monoclinic H1 Na1 S1 [P2₁/m] was studied in AFQMC, where its energy of cohesion equals 2.990 eV atom⁻¹.
Within DFT (r2SCAN), monoclinic Ce2 Li3 Se6 Y1 [C2/m] is found to have an energy of cohesion of 4.60 eV atom⁻¹ and a density of 4.83 g cm⁻³.
Ba4PtP [P2/m] was studied in r2SCAN+rVV10, where its energy of cohesion equals 3.90 eV atom⁻¹, its density equals 4.52 g cm⁻³ and its formation enthalpy with spin-orbit coupling equals -0.782 eV atom⁻¹.
triclinic Co1 N5 Ti2 W1 [P1] was studied in DFT (r2SCAN), where its energy of cohesion equals 6.06 eV atom⁻¹.